DFT results

Calculations on chalcopyrite CuGaTe2 (I-42d) with GGA-PBEsol yield a unit cell volume (Z = 4) of 428.0 Å³.
Calculations on GaAl2N3 (P3m1) with MACE-MPA-0+D3(BJ) (machine-learned potential) yield a volume of the conventional unit cell (6 atoms) of 64.59 Å³ and a volume per atom of 10.77 Å³.
Calculations on monoclinic Ga3Al2N3SbAs (#8) with r²SCAN yield a conventional cell volume of 312.0 Å³, a number of atoms in the cell of 20 and a volume per atom of 15.60 Å³.
Calculations on monoclinic Fr2CuAgS3O (#8) with AM05+U yield a volume of the conventional unit cell (16 atoms) of 549.4 Å³.
With r²SCAN, we obtain for trigonal CsRe(PO4)2 (#147) a volume of the conventional unit cell of 190.0 Å³, a number of atoms in the cell of 12 and a volume per atom of 15.83 Å³.
With rVV10, we obtain for La4Pt4IBr3 (Cm) a cell volume (24 atoms) of 744.2 Å³.
With PET-OMAD-S (machine-learned potential), we obtain for TiTa2Ge6 (C222) a unit-cell volume (18 atoms) of 282.4 Å³.
With r²SCAN, we obtain for wurtzite-derived orthorhombic ZnSnN2 (#33) a volume of the unit cell of 215.5 Å³ and a number of atoms in the cell of 16.